{"compound": "rhombohedral NpZr3N6", "space_group": "R-3, rhombohedral", "method": "r2SCAN", "elastic constant C11 [GPa]": 341, "elastic constant C12 [GPa]": 137, "elastic constant C13 [GPa]": 159, "elastic constant C33 [GPa]": 307, "elastic constant C44 [GPa]": 78.4, "elastic constant C14 [GPa]": -5.6}
{"compound": "EuTiCr3As5", "space_group": "Cm", "method": "r2SCAN", "remark": "the magnetic order is undecided", "max. atomic moment [μB]": 6.66, "magnetisation μ0M [T]": 0.59, "magnitude of the spin polarization at the Fermi level [%]": 50, "lowest energy among non-FM spin configurations, referenced to FM [meV per magnetic atom]": -5}